GeRuSe [#31], temperature: 300 | self-consistent phonons (a learned potential corrected by r2SCAN+rVV10, on DFT's structure as the potential relaxed it when warm) | SCPH vibrational entropy S_vib at 300 K (r2SCAN-corrected potential) 85.8 J/(mol K) | lowest temperature of dynamical stability from SCPH with an r2SCAN-corrected MLIP 0.0 K | σ^A (300 K, SCPH, r2SCAN-corrected MLIP, no zero-point motion) 0.15
CaHf5N6 [C2/m] | r²SCAN | ΔE_hull 28 meV atom⁻¹ | E_coh 7.08 eV per atom | density of states at the Fermi level 0.24 per eV per atom | bare Sommerfeld coefficient 6.7 mJ/(mol K²) | calculated density 11.84 g/cm3 | ΔE_f with SOC -1.857 eV per atom
Y-Hf-Pt compound YHf₂Pt₂ [#139] | r²SCAN | ΔE_hull 86 meV atom⁻¹ | E_coh 6.63 eV per atom | density of states at the Fermi level 0.65 per eV per atom | bare Sommerfeld coefficient 7.70 mJ/(mol K²) | calculated density 12.46 g/cm3 | ΔE_f with SOC -0.994 eV per atom
BaAs₂P [#12] | r2SCAN+rVV10 | vib. entropy (50 K) 21.6 J/(mol K) | vib. entropy (100 K) 57.2 J/(mol K) | vib. entropy (200 K) 110.0 J/(mol K) | vib. entropy (298 K) 146.0 J/(mol K) | vib. entropy (600 K) 212.8 J/(mol K) | vib. entropy (1000 K) 263.2 J/(mol K)
hafnium vanadium nitride (Hf₂VN₃) [#164], (10-10) face, 10.8 Å film | PBEsol+DMFT | electronic specific heat coefficient 11.166 mJ/(mol K²)
Mg-Ti compound Mg₂Ti₃ [#12] | PET-OMat, harmonic, at constant volume, on a structure that the potential relaxed and DFT didn't | lattice specific heat C_v at 298 K (harmonic phonons, ML potential) 117.0 J/(mol K)
Hf-Nb-Zn compound HfNbZn [#38] | r²SCAN | ΔE_hull 82 meV atom⁻¹ | E_coh 4.84 eV per atom | density of states at the Fermi level 0.87 per eV per atom | bare Sommerfeld coefficient 6.12 mJ/(mol K²) | calculated density 10.42 g/cm3 | ΔE_f with SOC -0.085 eV per atom
Y-Pd-Pt compound Y₂PdPt [#31] | r²SCAN | ΔE_hull 0.0 meV atom⁻¹ | E_coh 5.65 eV per atom | density of states at the Fermi level 0.60 per eV per atom | bare Sommerfeld coefficient 5.68 mJ/(mol K²) | calculated density 8.99 g/cm3 | ΔE_f with SOC -1.133 eV per atom
tantalum chromium gallium carbide (TaCrGaC) [#164] | r²SCAN | ΔE_hull 81 meV atom⁻¹ | E_coh 5.80 eV per atom | density of states at the Fermi level 0.32 per eV per atom | bare Sommerfeld coefficient 3.00 mJ/(mol K²) | calculated density 9.84 g/cm3 | ΔE_f with SOC -0.328 eV per atom
AuSn₄ with 1/4 substitution of Au atoms by Fe and 2/16 substitution of Sn atoms by Pb | r²SCAN | volume change vs. the unreacted elements -0.898 % | ΔH_f -0.0289 eV/atom | energy above competing phases 0.048 eV/atom
Hf-W-Pd compound Hf₂WPd [#123] | r²SCAN | ΔE_hull 74 meV atom⁻¹ | E_coh 6.55 eV per atom | density of states at the Fermi level 0.62 per eV per atom | bare Sommerfeld coefficient 5.84 mJ/(mol K²) | calculated density 14.81 g/cm3 | ΔE_f with SOC -0.344 eV per atom
barium palladium tin antimonide (BaPd₂SnSb) [#129] | r²SCAN | ΔE_hull 40 meV atom⁻¹ | E_coh 4.00 eV per atom | density of states at the Fermi level 0.51 per eV per atom | bare Sommerfeld coefficient 6.05 mJ/(mol K²) | calculated density 7.93 g/cm3 | ΔE_f with SOC -0.787 eV per atom